Compound & Space group & Functional & Result \\
\hline
monoclinic NH$_4$ReCl$_6$ & C2/c & r2SCAN+rVV10 & intraband plasma frequency 0.94 eV; root mean square (RMS) electron velocity on the Fermi surface 1.35 ×10⁵ m/s; ρ·λ 81.1 ×10⁻¹⁶ Ω m²; min. plasma freq. 0.46 eV; maximum plasma energy ħω_p 1.33 eV; product of bulk resistivity and mean free path (ρ$_{0λ}$) along the optimal axis 41.8 ×10⁻¹⁶ Ω m² \\
monoclinic Co$_2$PS$_3$ & P2$_1$ & r²SCAN & intraband plasma frequency 1.54 eV; root mean square (RMS) electron velocity on the Fermi surface 2.35 ×10⁵ m/s; ρ·λ 55.8 ×10⁻¹⁶ Ω m²; min. plasma freq. 0.96 eV; maximum plasma energy ħω_p 1.80 eV; product of bulk resistivity and mean free path (ρ$_{0λ}$) along the optimal axis 42.8 ×10⁻¹⁶ Ω m² \\
YScNiCu & Amm2 & r²SCAN & intraband plasma frequency 3.92 eV; root mean square (RMS) electron velocity on the Fermi surface 4.19 ×10⁵ m/s; ρ·λ 14.4 ×10⁻¹⁶ Ω m²; min. plasma freq. 2.97 eV; maximum plasma energy ħω_p 4.40 eV; product of bulk resistivity and mean free path (ρ$_{0λ}$) along the optimal axis 11.7 ×10⁻¹⁶ Ω m² \\
orthorhombic Fe$_2$NiPt$_5$ & Pbam & r²SCAN & intraband plasma frequency 4.91 eV; root mean square (RMS) electron velocity on the Fermi surface 4.68 ×10⁵ m/s; ρ·λ 11.6 ×10⁻¹⁶ Ω m²; min. plasma freq. 4.85 eV; maximum plasma energy ħω_p 5.04 eV; product of bulk resistivity and mean free path (ρ$_{0λ}$) along the optimal axis 11.3 ×10⁻¹⁶ Ω m² \\
tetragonal Ti$_5$GaSb$_2$ & I4/mcm & r²SCAN & intraband plasma frequency 2.44 eV; root mean square (RMS) electron velocity on the Fermi surface 2.50 ×10⁵ m/s; ρ·λ 22.6 ×10⁻¹⁶ Ω m²; min. plasma freq. 1.73 eV; maximum plasma energy ħω_p 3.44 eV; product of bulk resistivity and mean free path (ρ$_{0λ}$) along the optimal axis 12.5 ×10⁻¹⁶ Ω m² \\
monoclinic W$_7$Mo$_5$ & C2/m & r²SCAN & intraband plasma frequency 7.04 eV; root mean square (RMS) electron velocity on the Fermi surface 8.24 ×10⁵ m/s; ρ·λ 8.80 ×10⁻¹⁶ Ω m²; min. plasma freq. 6.92 eV; maximum plasma energy ħω_p 7.11 eV; product of bulk resistivity and mean free path (ρ$_{0λ}$) along the optimal axis 8.57 ×10⁻¹⁶ Ω m² \\
rhombohedral Li$_3$Ce$_3$MnSe$_8$ & R$\bar{3}$m & r²SCAN & intraband plasma frequency 0.60 eV; root mean square (RMS) electron velocity on the Fermi surface 0.49 ×10⁵ m/s; ρ·λ 101 ×10⁻¹⁶ Ω m²; min. plasma freq. 0.54 eV; maximum plasma energy ħω_p 0.71 eV; product of bulk resistivity and mean free path (ρ$_{0λ}$) along the optimal axis 79.8 ×10⁻¹⁶ Ω m² \\
cubic HfFeRhSn & F$\bar{4}$3m & r²SCAN & intraband plasma frequency 2.93 eV; root mean square (RMS) electron velocity on the Fermi surface 4.02 ×10⁵ m/s; ρ·λ 23.8 ×10⁻¹⁶ Ω m² \\
cubic Sc$_2$RuAl & Fm$\bar{3}$m & r²SCAN & intraband plasma frequency 4.37 eV; root mean square (RMS) electron velocity on the Fermi surface 4.90 ×10⁵ m/s; ρ·λ 12.8 ×10⁻¹⁶ Ω m² \\
SrCa3Au & P21/m & r²SCAN & intraband plasma frequency 2.68 eV; root mean square (RMS) electron velocity on the Fermi surface 3.76 ×10⁵ m/s; ρ·λ 27.3 ×10⁻¹⁶ Ω m²; min. plasma freq. 2.35 eV; maximum plasma energy ħω_p 2.89 eV; product of bulk resistivity and mean free path (ρ$_{0λ}$) along the optimal axis 23.8 ×10⁻¹⁶ Ω m² \\
hexagonal ScNi$_3$Cu$_2$ & P6/mmm & r²SCAN & intraband plasma frequency 4.16 eV; root mean square (RMS) electron velocity on the Fermi surface 3.43 ×10⁵ m/s; ρ·λ 10.4 ×10⁻¹⁶ Ω m²; min. plasma freq. 3.83 eV; maximum plasma energy ħω_p 4.75 eV; product of bulk resistivity and mean free path (ρ$_{0λ}$) along the optimal axis 8.77 ×10⁻¹⁶ Ω m² \\
AgCu2TeSe4 & I-42m & r2SCAN+rVV10 & intraband plasma frequency 2.01 eV; root mean square (RMS) electron velocity on the Fermi surface 2.33 ×10⁵ m/s; ρ·λ 32.8 ×10⁻¹⁶ Ω m²; min. plasma freq. 1.95 eV; maximum plasma energy ħω_p 2.13 eV; product of bulk resistivity and mean free path (ρ$_{0λ}$) along the optimal axis 32.7 ×10⁻¹⁶ Ω m² \\
orthorhombic Sc$_2$Pd$_5$Al & Pbam & r²SCAN & intraband plasma frequency 2.70 eV; root mean square (RMS) electron velocity on the Fermi surface 2.54 ×10⁵ m/s; ρ·λ 18.7 ×10⁻¹⁶ Ω m²; min. plasma freq. 2.53 eV; maximum plasma energy ħω_p 2.89 eV; product of bulk resistivity and mean free path (ρ$_{0λ}$) along the optimal axis 17.3 ×10⁻¹⁶ Ω m² \\
cubic LiMg$_2$Rh & Fm$\bar{3}$m & r²SCAN & intraband plasma frequency 6.12 eV; root mean square (RMS) electron velocity on the Fermi surface 8.37 ×10⁵ m/s; ρ·λ 11.4 ×10⁻¹⁶ Ω m² \\
orthorhombic Ba$_2$AuIn$_2$ & Amm2 & r²SCAN & intraband plasma frequency 3.53 eV; root mean square (RMS) electron velocity on the Fermi surface 5.33 ×10⁵ m/s; ρ·λ 22.1 ×10⁻¹⁶ Ω m²; min. plasma freq. 2.00 eV; maximum plasma energy ħω_p 4.25 eV; product of bulk resistivity and mean free path (ρ$_{0λ}$) along the optimal axis 14.9 ×10⁻¹⁶ Ω m² \\
monoclinic CuAg$_2$Au$_6$ & C2/m & r²SCAN & intraband plasma frequency 7.61 eV; root mean square (RMS) electron velocity on the Fermi surface 11.9 ×10⁵ m/s; ρ·λ 10.4 ×10⁻¹⁶ Ω m²; min. plasma freq. 6.79 eV; maximum plasma energy ħω_p 8.03 eV; product of bulk resistivity and mean free path (ρ$_{0λ}$) along the optimal axis 9.41 ×10⁻¹⁶ Ω m² \\